Task: estimate the hybrid DFT (HSE06) result for MgSr$_{5}$ (P$\bar{6}$m2, hexagonal).
Answer: conventional cell volume (6 atoms) 313.4 Å³